First-principles data

DFT (r2SCAN) predicts that ScPd3Sn (Cmcm) has a Fermi-level DOS projected onto Sc 3d orbitals (per eV per Sc atom) of 0.64, a Fermi-level DOS projected onto Pd 4d orbitals (per eV per Pd atom) of 0.18, a Fermi-level DOS projected onto Sn 5s orbitals (per eV per Sn atom) of 0.049 and a Fermi-level DOS projected onto Sn 5p orbitals (per eV per Sn atom) of 0.46.
DFT (r2SCAN) predicts that Zn<sub>2</sub>EuSi<sub>2</sub>O<sub>7</sub> (Cmcm, No. 63) has a Fermi-level DOS projected onto Eu 5d orbitals (per eV per Eu atom) of 0.002, a Fermi-level DOS projected onto Eu 4f orbitals (per eV per Eu atom) of 0.89, a Fermi-level DOS projected onto Zn 3d orbitals (per eV per Zn atom) of 0.00, a Fermi-level DOS projected onto Si 3p orbitals (per eV per Si atom) of 0.00 and a Fermi-level DOS projected onto O 2p orbitals (per eV per O atom) of 0.001.
DFT (r2SCAN) gives ZnAg<sub>2</sub>Mg<sub>3</sub> (Cmmm, No. 65) a Fermi-level DOS projected onto Ag 4d orbitals (per eV per Ag atom) of 0.024 and a Fermi-level DOS projected onto Zn 3d orbitals (per eV per Zn atom) of 0.003.
r2SCAN+rVV10 predicts that InHgPuSb (Pmmm, No. 47) has a Fermi-level DOS projected onto Sb 5p orbitals (per eV per Sb atom) of 0.10.
DFT (r2SCAN) gives Cu<sub>4</sub>Zr<sub>3</sub>Si<sub>4</sub> (Immm, No. 71) a Fermi-level DOS projected onto Zr 4d orbitals (per eV per Zr atom) of 1.09, a Fermi-level DOS projected onto Cu 3d orbitals (per eV per Cu atom) of 0.10 and a Fermi-level DOS projected onto Si 3p orbitals (per eV per Si atom) of 0.13.
DFT (r2SCAN) predicts that Mo<sub>6</sub>W<sub>5</sub>Nb (Immm, No. 71) has a Fermi-level DOS projected onto Nb 4d orbitals (per eV per Nb atom) of 0.28, a Fermi-level DOS projected onto W 5d orbitals (per eV per W atom) of 0.28 and a Fermi-level DOS projected onto Mo 4d orbitals (per eV per Mo atom) of 0.48.
DFT (r2SCAN) predicts that Ti<sub>4</sub>CSb<sub>2</sub> (Pbam, No. 55) has a Fermi-level DOS projected onto Ti 3d orbitals (per eV per Ti atom) of 1.05, a Fermi-level DOS projected onto C 2p orbitals (per eV per C atom) of 0.032, a Fermi-level DOS projected onto Sb 5s orbitals (per eV per Sb atom) of 0.013 and a Fermi-level DOS projected onto Sb 5p orbitals (per eV per Sb atom) of 0.11.
DFT (r2SCAN) gives Nb<sub>8</sub>TaTi<sub>2</sub> (C2/m, No. 12) a Fermi-level DOS projected onto Ti 3d orbitals (per eV per Ti atom) of 1.65, a Fermi-level DOS projected onto Ta 5d orbitals (per eV per Ta atom) of 0.96 and a Fermi-level DOS projected onto Nb 4d orbitals (per eV per Nb atom) of 1.17.
r2SCAN+U predicts that Ni<sub>3</sub>SbP<sub>4</sub>O<sub>16</sub> (Pm, No. 6) has a Fermi-level DOS projected onto Ni 3d orbitals (per eV per Ni atom) of 0.12, a Fermi-level DOS projected onto Sb 5s orbitals (per eV per Sb atom) of 0.00, a Fermi-level DOS projected onto Sb 5p orbitals (per eV per Sb atom) of 0.001, a Fermi-level DOS projected onto P 3p orbitals (per eV per P atom) of 0.003 and a Fermi-level DOS projected onto O 2p orbitals (per eV per O atom) of 0.085.
DFT (r2SCAN) predicts that TiPd4Cu (C2/m) has a Fermi-level DOS projected onto Ti 3d orbitals (per eV per Ti atom) of 0.80, a Fermi-level DOS projected onto Pd 4d orbitals (per eV per Pd atom) of 0.21 and a Fermi-level DOS projected onto Cu 3d orbitals (per eV per Cu atom) of 0.11.
DFT (r2SCAN) gives GaPt<sub>2</sub>Ca<sub>5</sub> (I4/mcm, No. 140) a Fermi-level DOS projected onto Ca 3d orbitals (per eV per Ca atom) of 0.17, a Fermi-level DOS projected onto Pt 5d orbitals (per eV per Pt atom) of 0.042, a Fermi-level DOS projected onto Ga 4s orbitals (per eV per Ga atom) of 0.026 and a Fermi-level DOS projected onto Ga 4p orbitals (per eV per Ga atom) of 0.40.
DFT (r2SCAN) gives Ga<sub>6</sub>Ni<sub>5</sub>Co (Immm, No. 71) a Fermi-level DOS projected onto Co 3d orbitals (per eV per Co atom) of 0.54, a Fermi-level DOS projected onto Ni 3d orbitals (per eV per Ni atom) of 0.44, a Fermi-level DOS projected onto Ga 4s orbitals (per eV per Ga atom) of 0.039 and a Fermi-level DOS projected onto Ga 4p orbitals (per eV per Ga atom) of 0.19.